SiP [R-3m] was studied in r2SCAN+D3(BJ), where its cell volume (hexagonal axes) equals 242.1 Å³ and its number of atoms in the cell equals 12.
GeSe [Cmcm, No. 63] was studied in r2SCAN+rVV10, where its cell volume (Z = 4) equals 181.8 Å³.
Ca<sub>2</sub>BN<sub>2</sub>(N<sub>3</sub>) [R-3m, No. 166] was studied in r2SCAN+rVV10, where its cell volume (hexagonal axes, Z = 3) equals 364.6 Å³.
Au<sub>3</sub>Pd [I4/mmm, No. 139] was studied in SevenNet-0 (machine-learned potential), where its cell volume (8 atoms) equals 139.4 Å³.
NaCuO<sub>2</sub> [Cmc2<sub>1</sub>, No. 36] was studied in SevenNet-l3i5 (machine-learned potential), where its cell volume equals 198.1 Å³ and its number of formula units Z equals 4.
LiSrF<sub>3</sub> [R-3c, No. 167] was studied in PBE0, where its cell volume (hexagonal axes, Z = 6) equals 348.6 Å³.
AsO<sub>2</sub> [I4<sub>1</sub>/amd, No. 141] was studied in PBEsol, where its cell volume (Z = 4) equals 148.0 Å³.
SnGe2C3 [Cm] was studied in PBEsol, where its cell volume equals 316.7 Å³ and its number of formula units Z equals 4.
Within r2SCAN-L, Hf2Al [P63/mmc] is found to have a cell volume (6 atoms) of 117.9 Å³.
In<sub>2</sub>Al<sub>3</sub>O<sub>8</sub> [C2/m, No. 12] was studied in r2SCAN, where its cell volume equals 273.7 Å³ and its number of atoms in the cell equals 26.
RuSi<sub>2</sub> [Immm, No. 71] was studied in PBEsol, where its cell volume (Z = 2) equals 83.06 Å³.
NaCoF<sub>3</sub> [R-3c, No. 167] was studied in r2SCAN+U, where its cell volume (hexagonal axes, 30 atoms) equals 360.9 Å³.
Within PBEsol, WTiSi<sub>2</sub>C<sub>4</sub> [P3m1, No. 156] is found to have a cell volume of 92.51 Å³ and a number of atoms in the cell of 8.
Within vdW-DF-cx, AuSe [Fmmm] is found to have a cell volume of 740.8 Å³ and a number of atoms in the cell of 32.
Within r2SCAN, UCoGe [Pnma] is found to have a cell volume of 211.7 Å³ and a number of formula units Z of 4.
Within PET-OMAD-S (machine-learned potential), TiSiC<sub>2</sub> [P6<sub>3</sub>mc, No. 186] is found to have a cell volume (8 atoms) of 93.08 Å³ and a volume per atom of 11.64 Å³.
Within HSE06, Cd2HgSe3 [Cc] is found to have a cell volume (Z = 4) of 699.7 Å³.
Within rVV10, W<sub>2</sub>SiP [P4mm, No. 99] is found to have a cell volume (4 atoms) of 57.75 Å³.
Within PBEsol, HfZrGa<sub>2</sub> [Amm2, No. 38] is found to have a cell volume (8 atoms) of 147.5 Å³.
WTaSi2C4 [P3m1] was studied in HISS, where its cell volume (8 atoms) equals 92.92 Å³.
Cu<sub>3</sub>SbP<sub>2</sub>Cl<sub>2</sub> [Fmm2, No. 42] was studied in PET-OMAD-S (machine-learned potential), where its cell volume (Z = 4) equals 618.9 Å³ and its volume per atom equals 19.34 Å³.
BaAu2SiS4 [I222] was studied in r2SCAN, where its cell volume (Z = 2) equals 396.0 Å³.
Within PET-OMat-S (machine-learned potential), TiPdNi<sub>2</sub>Si<sub>4</sub> [Pm, No. 6] is found to have a cell volume of 111.1 Å³, a number of formula units Z of 1 and a volume per atom of 13.88 Å³.
Within LDA, InGaO<sub>3</sub> [R-3, No. 148] is found to have a cell volume (hexagonal axes, 30 atoms) of 326.8 Å³.